Simulation summary

DFT (PBE) run on Co3IrCr3C7 in Cmcm (remark: another spin order may be lower) finished: net magnetic moment per formula unit = 4.6 μB
r2SCAN meta-GGA run on Be2TiO4 in P21212 finished: net magnetic moment per formula unit = 0.00 μB